First-principles data

| formula | space group | method | result |
|---|---|---|---|
| tetragonal NiW<sub>2</sub>Sr | I4/mmm | r2SCAN | unit cell volume (Z = 4) 311.7 Å³ |
| YLaSi2 | Amm2 | HSE06 | unit cell volume 189.7 Å³; number of formula units Z 2 |
| La3WO6Cl3 | P63/m | r2SCAN | unit cell volume (26 atoms) 420.9 Å³ |
| orthorhombic Zn<sub>2</sub>La<sub>3</sub>Si | Cmmm | r2SCAN | unit cell volume (12 atoms) 315.5 Å³; volume per atom 26.29 Å³ |
| monoclinic In2GaAlS6 | No. 8 | LDA | unit cell volume 404.1 Å³; number of formula units Z 2; volume per atom 20.20 Å³ |
| orthorhombic In<sub>6</sub>Cu<sub>6</sub>Y | Immm | r2SCAN | unit cell volume 452.9 Å³; number of atoms in the cell 26 |
| monoclinic BiTbTe<sub>3</sub> | C2/m | r²SCAN+rVV10 | unit cell volume 714.4 Å³; number of atoms in the cell 20; volume per atom 35.72 Å³ |
| monoclinic Al<sub>2</sub>NaS<sub>3</sub>I | Cm | r2SCAN | unit cell volume (Z = 2) 371.9 Å³ |
| tetragonal MoWO<sub>5</sub> | I4mm | optB88-vdW | unit cell volume (14 atoms) 251.2 Å³ |
| tetragonal Sn<sub>4</sub>RuSc | I4/mcm | r2SCAN | unit cell volume 533.0 Å³; number of formula units Z 4 |
| monoclinic Bi<sub>2</sub>Ba<sub>2</sub>O<sub>5</sub> | P2<sub>1</sub>/c | r2SCAN | unit cell volume 339.0 Å³; number of atoms in the cell 18; volume per atom 18.84 Å³ |
| rhombohedral bismuth oxide fluoride (BiOF) | R-3m | PET-OMat-S+D3(BJ) (machine-learned potential) | unit cell volume (hexagonal axes) 277.8 Å³; number of formula units Z 6 |
| trigonal GaBaSiH | P3m1 | r2SCAN | unit cell volume 83.04 Å³; number of atoms in the cell 4; volume per atom 20.76 Å³ |
| trigonal HgCd<sub>5</sub>S<sub>5</sub>Te | P3m1 | SevenNet-0+D3(BJ) (machine-learned potential) | unit cell volume (Z = 1) 321.5 Å³ |
| orthorhombic MoWZr | Imma | r2SCAN | unit cell volume 220.6 Å³; number of formula units Z 4; volume per atom 18.38 Å³ |
| cubic AgRbCs<sub>2</sub>F<sub>6</sub> | Fm-3m | optB88-vdW | unit cell volume 829.7 Å³; number of formula units Z 4 |
| NiAs-type IrSn | P63/mmc | HSE06 | unit cell volume (Z = 2) 76.84 Å³ |
| NbWMoSi6 | I4mm | r2SCAN | unit cell volume 248.2 Å³; number of formula units Z 2 |
| monoclinic Al<sub>4</sub>Ni<sub>13</sub>Sb<sub>2</sub>Si<sub>2</sub>O<sub>28</sub> | C2/m | r²SCAN+U | unit cell volume (Z = 2) 1033 Å³ |
| L12 GaNi<sub>3</sub> | - | LAK | unit cell volume 46.70 Å³; number of atoms in the cell 4 |
| Ra2Ba2O(O2)3 | Pmma | r²SCANh | unit cell volume (Z = 2) 416.2 Å³ |
| rhombohedral Cu<sub>8</sub>Mg<sub>3</sub>Ge | R3m | r2SCAN | unit cell volume (hexagonal axes) 495.7 Å³; number of formula units Z 3; volume per atom 13.77 Å³ |
| ZnMoN2 | P63mc | r²SCANh | unit cell volume (8 atoms) 83.28 Å³; volume per atom 10.41 Å³ |
| rhombohedral CeNa<sub>2</sub>I<sub>6</sub> | R-3 | r²SCAN+rVV10 | unit cell volume (hexagonal axes) 1066 Å³; number of atoms in the cell 27 |
| Ta3V2 | Fmmm | HSE06 | unit cell volume (Z = 4) 323.2 Å³ |
| hexagonal Cd<sub>5</sub>Zn<sub>5</sub>Sr<sub>2</sub> | P-6m2 | PW91 | unit cell volume 254.7 Å³; number of formula units Z 1 |
| Ti2Pt3Ag | P4/mmm | r2SCAN | unit cell volume (6 atoms) 94.98 Å³ |
| rock-salt silicon carbide | - | SevenNet-0 (machine-learned potential) | unit cell volume (Z = 4) 66.56 Å³ |
| cubic InCuIrTi | F-43m | r2SCAN | unit cell volume (16 atoms) 248.7 Å³ |
| monoclinic Al<sub>4</sub>PN<sub>3</sub> | Cm | PBEsol | unit cell volume 201.6 Å³; number of formula units Z 2 |
| monoclinic MnCuF<sub>4</sub> | C2/m | r²SCAN+rVV10 | unit cell volume (Z = 2) 144.0 Å³ |
| monoclinic Zn<sub>2</sub>ScKF<sub>8</sub> | Cm | PBE | unit cell volume 345.0 Å³; number of formula units Z 2; volume per atom 14.38 Å³ |